| compound | space group | functional | remark | result |
|---|---|---|---|---|
| Ga2MnNi3 | P-3m1 | PET-OMat-S (machine-learned potential) | - | unit cell volume (6 atoms) 73.49 Å³; volume per atom 12.25 Å³ |
| barium hydride chloride (BaHCl) | P4/nmm | r2SCAN+rVV10 | - | unit cell volume 137.1 Å³; number of atoms in the cell 6 |
| Br5RbSn2 | I4/mcm | B3LYP | - | conventional cell volume 1236 Å³; number of formula units Z 4; volume per atom 38.64 Å³ |
| In2Ga2As3Sb | P3m1 | GGA-PBEsol | - | cell volume V 215.2 Å³; number of atoms in the cell 8 |
| BiCs4F12Ta | P-3m1 | SevenNet-0+D3(BJ) (machine-learned potential) | - | volume of the conventional unit cell 404.9 Å³; number of formula units Z 1 |
| Cu2Co5Ni | P4/mmm | GGA-PBEsol | - | unit cell volume 85.03 Å³; number of atoms in the cell 8; volume per atom 10.63 Å³ |
| Co3Ni3RuTi | Amm2 | GGA-PBEsol | - | conventional cell volume 182.6 Å³; number of formula units Z 2 |
| LiRbS2Zn | C2/c | r2SCAN+SOC | - | unit cell volume 446.4 Å³; number of formula units Z 4 |
| PtRuO4 | Cmmm | r²SCAN | - | cell volume (Z = 2) 128.6 Å³ |
| CaSn2Ge2O9 | C2 | HSE | - | cell volume V 380.3 Å³; number of atoms in the cell 28; volume per atom 13.58 Å³ |
| InZn3GaSe6 | R3m | HSE06+D3(BJ) | - | unit cell volume (hexagonal axes) 760.3 Å³; number of atoms in the cell 33 |
| B2FLi6O6Rb | Pnma | r²SCAN | - | volume of the conventional unit cell (64 atoms) 683.5 Å³; volume per atom 10.68 Å³ |
| perfluoromethane (CF4) | C2/c | PET-OMAD-S+D3(BJ) (machine-learned potential) | - | unit cell volume 295.2 Å³; number of formula units Z 4 |
| As2Ga4NP | I-4 | r²SCAN | - | unit cell volume (Z = 2) 299.3 Å³ |
| scandium sesquiselenide (Sc2Se3) | R-3m | r2SCAN+rVV10 | - | unit cell volume (hexagonal axes, 15 atoms) 363.4 Å³; volume per atom 24.23 Å³ |
| AlLaO6SnTi | F-43m | GGA-PBEsol | - | conventional cell volume (40 atoms) 450.8 Å³; volume per atom 11.27 Å³ |
| AgSn3 | I4/mmm | GGA-PBEsol | - | cell volume 191.1 Å³; number of formula units Z 2 |
| AlGe3Ti2 | Pmmn | r²SCAN | - | volume of the conventional unit cell 191.2 Å³; number of formula units Z 2; volume per atom 15.93 Å³ |
| Pt5Si3 | Pbam | r²SCAN | - | cell volume 241.9 Å³; number of atoms in the cell 16 |
| NbO5Sb | P4/n | r2SCAN+rVV10 | - | unit-cell volume (14 atoms) 183.8 Å³ |
| Zr5Hg | P4/mmm | TPSS | - | cell volume V (Z = 1) 134.1 Å³ |
| Fe2O5Y | Cmc21 | r2SCAN+U | - | cell volume V (Z = 4) 417.0 Å³ |
| grossite monocalcium dialuminate | - | HSE | - | unit cell volume (Z = 4) 597.6 Å³ |
| Sr3YCu3O8 | I4mm | r²SCAN | - | unit-cell volume (Z = 2) 389.4 Å³ |
| Nb4Rh5V | P4/mmm | r²SCAN | - | unit cell volume (Z = 1) 152.0 Å³ |
| F2STh | P21/m | r²SCAN | - | volume of the unit cell (8 atoms) 144.2 Å³ |
| BeCsPuS3 | P21/m | r2SCAN+rVV10 | - | conventional cell volume 331.4 Å³; number of atoms in the cell 12; volume per atom 27.62 Å³ |
| C14 LuMg2 | - | r²SCAN | - | conventional cell volume (Z = 4) 296.6 Å³; volume per atom 24.72 Å³ |
| LiMg2Zr2 | I4/mmm | HSE | doubtful: it relaxed to a cell whose proportions differ from the given one's by over 8% | conventional cell volume (10 atoms) 208.8 Å³ |
| Hf3SSe7Ti | P3m1 | rVV10 | - | conventional cell volume 295.5 Å³; number of formula units Z 1 |
| AsSn2Te | R-3m | GGA-PBEsol | - | unit cell volume (hexagonal axes) 321.3 Å³; number of atoms in the cell 12 |
| Ge4PbSi10Sn | Amm2 | GFN1-xTB (tight binding) | - | unit cell volume (Z = 2) 771.7 Å³; volume per atom 24.12 Å³ |